DFT results

With r²SCAN+U+rVV10, we obtain for MgNiCo5O12 (space group P1) an elastic constant (C24) of 0.5 GPa, an elastic constant (C25) of 3.0 GPa, an elastic constant (C26) of -0.4 GPa, an elastic constant (C34) of 0.2 GPa, an elastic constant (C35) of -0.2 GPa and an elastic constant (C36) of -0.1 GPa. With r²SCAN+U, we obtain for LiTi2O4 (space group C2/m, monoclinic) an elastic constant (C44) of 43.8 GPa, an elastic constant (C55) of 41.4 GPa, an elastic constant (C66) of 92.6 GPa, an elastic constant (C15) of -1.1 GPa, an elastic constant (C25) of 1.2 GPa and an elastic constant (C35) of 7.5 GPa.